{"formula": "In5PAs4", "sg": "R3m", "xc": "GFN1-xTB (tight binding)", "unit cell volume (hexagonal axes, 30 atoms) [Å³]": 833.1}
{"formula": "Ta4Cr3", "sg": "P6/mmm", "xc": "SCAN+rVV10", "unit cell volume (Z = 1) [Å³]": 104.5}
{"formula": "LaPdHgGa2", "sg": "I-4m2", "xc": "r2SCAN+SOC", "unit cell volume [Å³]": 208.8, "number of atoms in the cell": 10}
{"formula": "TiSiC2", "sg": "P3m1", "xc": "PBEsol", "unit cell volume (12 atoms) [Å³]": 139.4}